{"formula": "Rb2SnH5F", "sg": "I4mm", "xc": "mBJ", "median optical transition energy [eV]": 10.50}
{"formula": "CsKCu2C4", "sg": "P4/mmm", "xc": "PBEsol", "median optical transition energy [eV]": 4.178}